Computed values

* Pb2MgZn7Sn2O8 (space group P1): r2SCAN+rVV10 volume 15.6 Å³/atom
* NbCrB2 (space group Amm2): r2SCAN interband ε2 (0.5 eV) 46, interband ε2 (0.75 eV) 43, interband ε2 (1 eV) 36, interband ε2 (1.25 eV) 25, interband ε2 (1.5 eV) 19, interband ε2 (2 eV) 21